Simulation summary

| formula | space group | theory | result |
|---|---|---|---|
| InPt₂Y | P6₃/mmc, #194 | DFT (r2SCAN) | Δa/a (%) per 1% ΔV/V 0.28; percentage change in lattice constant c for a volume change of 1% 0.45 |
| NO₆Ta₃ | Cm, #8 | DFT (r2SCAN) | Δa/a (%) per 1% ΔV/V 0.35; Δb/b (%) per 1% ΔV/V 0.31; percentage change in lattice constant c for a volume change of 1% 0.36 |
| Zr5Sb4 | P63/mcm | DFT (r2SCAN) | Δa/a (%) per 1% ΔV/V 0.32; percentage change in lattice constant c for a volume change of 1% 0.35 |
| distrontium cuprate | Immm, #71 | DFT (r2SCAN) | Δa/a (%) per 1% ΔV/V 0.47; Δb/b (%) per 1% ΔV/V 0.28; percentage change in lattice constant c for a volume change of 1% 0.25 |
| Ge₂IrY | Immm, #71 | DFT (r2SCAN) | Δa/a (%) per 1% ΔV/V 0.35; Δb/b (%) per 1% ΔV/V 0.30; percentage change in lattice constant c for a volume change of 1% 0.35 |
| La₆O₁₂Pt | R-3, #148 | DFT (r2SCAN) | Δa/a (%) per 1% ΔV/V 0.32; percentage change in lattice constant c for a volume change of 1% 0.35 |
| CdZnSe2 | I-42d | r2SCAN+rVV10 | Δa/a (%) per 1% ΔV/V 0.32; percentage change in lattice constant c for a volume change of 1% 0.37 |
| GeSnTe₂ | Pm, #6 | r2SCAN+rVV10 | Δa/a (%) per 1% ΔV/V 0.48; Δb/b (%) per 1% ΔV/V 0.19; percentage change in lattice constant c for a volume change of 1% 0.35 |
| AsBaCaMgSb | Cmc2₁, #36 | r2SCAN+rVV10 | Δa/a (%) per 1% ΔV/V 0.27; Δb/b (%) per 1% ΔV/V 0.32; percentage change in lattice constant c for a volume change of 1% 0.40 |
| La(CO3)F | P-62m | DFT (r2SCAN) | Δa/a (%) per 1% ΔV/V 0.38; percentage change in lattice constant c for a volume change of 1% 0.25 |
| α-As2Te3 | C2/m | r2SCAN+rVV10 | Δa/a (%) per 1% ΔV/V 0.51; Δb/b (%) per 1% ΔV/V 0.08; percentage change in lattice constant c for a volume change of 1% 0.39 |
| AsCd₂P₃Si₂ | C2, #5 | DFT (r2SCAN) | Δa/a (%) per 1% ΔV/V 0.36; Δb/b (%) per 1% ΔV/V 0.31; percentage change in lattice constant c for a volume change of 1% 0.31 |
| titanium trialuminide | I4/mmm, #139 | DFT (r2SCAN) | Δa/a (%) per 1% ΔV/V 0.33; percentage change in lattice constant c for a volume change of 1% 0.35 |
| Bi8Te9 | R-3m | r2SCAN+rVV10 | Δa/a (%) per 1% ΔV/V 0.17; percentage change in lattice constant c for a volume change of 1% 0.65 |
| CaO₄Sr₃ | Cmmm, #65 | DFT (r2SCAN) | Δa/a (%) per 1% ΔV/V 0.33; Δb/b (%) per 1% ΔV/V 0.34; percentage change in lattice constant c for a volume change of 1% 0.33 |
| MnSb2O4 | P42/mbc | r2SCAN+U | Δa/a (%) per 1% ΔV/V 0.38; percentage change in lattice constant c for a volume change of 1% 0.24 |
| stannite copper cadmium tin sulfide | I-42m, #121 | DFT (r2SCAN) | Δa/a (%) per 1% ΔV/V 0.32; percentage change in lattice constant c for a volume change of 1% 0.37 |
| AlCZr₃ | Cmcm, #63 | DFT (r2SCAN) | Δa/a (%) per 1% ΔV/V 0.29; Δb/b (%) per 1% ΔV/V 0.42; percentage change in lattice constant c for a volume change of 1% 0.29 |
| AgZnPO4 | P21/c | DFT (r2SCAN) | Δa/a (%) per 1% ΔV/V 0.55; Δb/b (%) per 1% ΔV/V 0.26; percentage change in lattice constant c for a volume change of 1% 0.36 |
| CuIn3Sb2Te2 | P-4m2 | r2SCAN+rVV10 | Δa/a (%) per 1% ΔV/V 0.34; percentage change in lattice constant c for a volume change of 1% 0.33 |
| SrV2(P2O7)2 | P-1 | r2SCAN+U | Δa/a (%) per 1% ΔV/V 0.30; Δb/b (%) per 1% ΔV/V -0.01; percentage change in lattice constant c for a volume change of 1% 0.55 |
| In₂O₅Sn | Cmcm, #63 | DFT (r2SCAN) | Δa/a (%) per 1% ΔV/V 0.36; Δb/b (%) per 1% ΔV/V 0.32; percentage change in lattice constant c for a volume change of 1% 0.32 |
| B₆CdHfO₁₈Sr₆ | R-3, #148 | DFT (r2SCAN) | Δa/a (%) per 1% ΔV/V 0.41; percentage change in lattice constant c for a volume change of 1% 0.18 |
| O₄SnTi | Cmmm, #65 | DFT (r2SCAN) | Δa/a (%) per 1% ΔV/V 0.38; Δb/b (%) per 1% ΔV/V 0.42; percentage change in lattice constant c for a volume change of 1% 0.20 |
| BaCaO₂ | Pnma, #62 | DFT (r2SCAN) | Δa/a (%) per 1% ΔV/V 0.29; Δb/b (%) per 1% ΔV/V 0.40; percentage change in lattice constant c for a volume change of 1% 0.31 |
| tellurium dioxide | Pmc2₁, #26 | r2SCAN+rVV10 | Δa/a (%) per 1% ΔV/V 0.11; Δb/b (%) per 1% ΔV/V 0.43; percentage change in lattice constant c for a volume change of 1% 0.47 |
| AlAsSZn | R3m, #160 | DFT (r2SCAN) | Δa/a (%) per 1% ΔV/V 0.34; percentage change in lattice constant c for a volume change of 1% 0.32 |